First-principles data

Na$_3$Sc$_3$TeS$_8$ (space group R$\bar{3}$m, no. 166) / DFT (r2SCAN) / mean Bader atomic volume of sodium: 9.3 Å^3 / mean Bader atomic volume of scandium: 10.2 Å^3 / mean Bader atomic volume of tellurium: 18.7 Å^3 / mean Bader atomic volume of sulfur: 31.1 Å^3
LaMg$_3$Al$_8$ (space group P3m1, no. 156) / DFT (r2SCAN) / CIELAB lightness L*: 89 / a* (CIELAB colour): 0.00 / CIELAB b*: -2 / C*: 2
Ca$_2$Zn$_7$In (space group C222, no. 21), copper substitutional on zinc (site 3 of 5), 1 in every 21 substituted / PET-MAD-S 1.6 (machine-learned potential) / substitution energy E$_{sub}$: 0.3 eV
TaRh (space group P4/mmm, no. 123) / DFT (r2SCAN) / closest Ta–Rh contact distance: 2.78 Å
Bi$_2$FeGaO$_6$ (space group Cm, no. 8) / r2SCAN+U (remark: has imaginary modes; without LO-TO splitting) / highest-frequency Γ mode without LO–TO splitting: 674 1/cm
Cs$_3$Ga$_2$Mo$_3$Te$_7$ (space group C2/m, no. 12) / r2SCAN+rVV10 / magnetic moment: 0.0 μB/atom
SnVTe$_4$ (space group C2/m, no. 12) / hybrid DFT (HSE06) / calculated energy band gap: 0.0 eV
C$_{12}$H$_{22}$Er$_2$O$_{23}$ (space group P1, no. 1) / r2SCAN+rVV10 / C24: -0.5 GPa / C25: 3.6 GPa / C26: 0.2 GPa / C34: -2.4 GPa / C35: 9.9 GPa / C36: 0.2 GPa
Y3Pd4As4 (space group Immm), on the lattice of Y3Co4As4 / DFT-PBEsol / mean density of states in a window of roughly ±0.4 eV centred on E$_F$: 0.387 states/eV per atom
AgZnSn (space group C2/m, no. 12) / DFT (r2SCAN) / Sn 5p orbital occupancy per atom: 3.0 / normalized first moment of the occupied Sn 5p projected density of states about E$_F$: -3.29 eV
orthorhombic Ca$_3$Ti$_2$O$_7$(100) on a cubic GaAs(100) substrate / r2SCAN+rVV10 / separation work: 1.14 J m-2 / smallest cross-interface atomic separation: 1.90 Å / dipole potential step across the interface: -2.50 eV
BaY$_4$Au$_5$ (space group P4/mmm, no. 123) / DFT (r2SCAN) / CIELAB lightness L*: 69 / a* (CIELAB colour): 8 / CIELAB b*: 7 / C*: 11
Ti2NiPdCu2Al2 (space group P-4m2) / DFT (r2SCAN) / reflectivity at 450 nm: 42 % / reflectivity at 550 nm: 43 % / reflectivity at 633 nm: 46 % / reflectivity at 650 nm: 46 %
Cd3Ta2O8 (space group C2/c) / DFT (r2SCAN) / magnetic moment: 0.0 μB/atom
Be$_4$BC$_2$N (space group R$\bar{3}$m, no. 166) / DFT (r2SCAN) / mass density: 2.28 g/cc / energy relative to competing phases: 279 meV per atom / cohesive energy of the solid: 5.46 eV per atom
In3Se (space group Cmmm) / r2SCAN+rVV10 / average Bader charge of In: 0.31 e / average Bader charge of Se: -0.94 e
V$_5$W$_2$Cr (space group I4/mmm, no. 139), at a pressure of 6 GPa / DFT (r2SCAN) / length of lattice vector a: 4.237 Å / unit-cell edge length c: 11.86 Å / mass density: 10.52 g/cc / average nearest-neighbor distance: 2.567 Å / shortest center-to-vertex distance in the V coordination polyhedron: 2.551 Å / maximum distance from V to its first-shell neighbors: 3.086 Å
CsAlPH (space group P63mc) / DFT (r2SCAN) / electron DOS mass m$_{de}$: 1.1 m₀ / electron effective density of states (Nc) at room temperature: 2.9e+19 per cm³ / ΔE to next CB: 0.36 eV / m$_h$: 1.2 m₀ / valence band DOS mass: 1.8 m₀ / effective density of states for holes at room temperature: 6.1e+19 per cm³
Mg$_3$Rh$_2$In (space group Cmmm, no. 65) / DFT (r2SCAN) / plasma frequency ω$_p$: 4.63 eV / root-mean-square Fermi velocity: 5.86 ×10⁵ m/s / interconnect figure of merit ρλ: 15.0 ×10⁻¹⁶ Ω m² / lowest free-carrier plasma energy: 3.38 eV / largest intraband plasma frequency: 5.28 eV / ρ × λ (best axis): 11.9 ×10⁻¹⁶ Ω m²
Ba$_3$InBi$_3$ (space group P6$_3$/m, no. 176) / r2SCAN+rVV10 / Ba 5p orbital occupancy per atom: 6.0 / barium 5p band centre (filled states only, valence band top at zero): -13.61 eV / In 5s orbital occupancy per atom: 1.2 / indium 5s band centre (filled states only, valence band top at zero): -5.28 eV / In 5p orbital occupancy per atom: 2.0 / Bi 6s orbital occupancy per atom: 1.8
BaSc4O7 (space group Pmn21), on the lattice of BaGa4O7 / hybrid DFT (HSE06) / onset energy of strong light absorption (abs. coeff. 10/μm): 6.374 eV / reflectance at 589 nm: 10.01 % / refractive index at 589 nm: 1.926 / imaginary part of the refractive index at 589 nm: 0.000 / refractive index at 193 nm: 2.640 / imaginary part of the refractive index at 193 nm: 0.178
marcasite-type FeSe$_2$ (space group Pnnm, no. 58), iodine substitutional on selenium, at the defect's most favorable μ limit / r2SCAN with HSE06 band edges / defect formation energy at mid-gap: 2.95 eV
K$_2$MnU$_2$Te$_6$ (space group C2/m, no. 12) / r2SCAN+rVV10 / absolute value of eQV_zz/h at the manganese nucleus: 1.70 MHz / highest Mn NQR frequency: 0.469 MHz
TeSe$_2$ (space group C2/m, no. 12) / optB88-vdW / lowest zone-center optical phonon frequency (negative if imaginary): -69.65 1/cm
PbIBr (space group Pnma, no. 62), oxygen substitutional on iodine, at the defect's most favorable μ limit / r2SCAN+rVV10 with HSE06 band edges (remark: further charges may be stable) / formation energy E$_f$ of the defect with charge 0 for a Fermi level at the top of the valence band: 2.70 eV / formation energy E$_f$ of the defect with charge -1 for a Fermi level at the top of the valence band: 3.42 eV
Y$_3$Ga$_2$Ge$_3$ (space group I4cm, no. 108) / DFT (r2SCAN) / real relative permittivity (n² − k²) at 633 nm: -0.54 / absorptive part ε$_2$ of the complex permittivity for 633 nm light: 24
InRuAs (space group P$\bar{6}$2m, no. 189) / optB88-vdW / mean density of states in a window of roughly ±0.2 eV centred on E$_F$: 0.778 states/eV per atom
MnN (space group P$\bar{6}$2m, no. 189) / hybrid DFT (HSE06) (remark: doubtful; without LO-TO splitting) / highest-frequency Γ mode without LO–TO splitting: 588 1/cm
Zn2GeSiN4 (space group P21), interstitial H, in the growth that favours it most / r2SCAN with HSE06 band edges / formation energy E$_f$ of the defect with charge +1 for a Fermi level at the top of the valence band: -0.58 eV / formation energy E$_f$ of the defect with charge -1 for a Fermi level at the top of the valence band: 6.10 eV
Mn$_7$GeN$_2$ (space group P4/mmm, no. 123) / DFT (r2SCAN) / ρ × λ (worst axis): 18.2 ×10⁻¹⁶ Ω m² / transport spin polarization P$_t$: -1 %
Cs$_2$BaCd$_2$Te$_4$ (space group P$\bar{1}$, no. 2), selenium substitutional on tellurium (3-fold site), 1 in every 12 substituted / DFT (r2SCAN) / length of lattice vector a: 4.784 Å / cell parameter along the b axis: 9.251 Å / unit-cell edge length c: 9.442 Å / doped-site bond distance d$_{avg}$, averaged over the 3 nearest neighbours: 2.779 Å / per-atom volume change ΔV/V$_0$: -1.034 %
ScZrNi (space group Pnma) / DFT (r2SCAN) / reflectivity at 450 nm: 47 % / reflectivity at 550 nm: 47 % / reflectivity at 633 nm: 49 % / reflectivity at 650 nm: 50 %